First-principles data

Formula; Space group; Theory; Calculated E_g [eV]
V2OF4; C2/c; HSE06; 2.9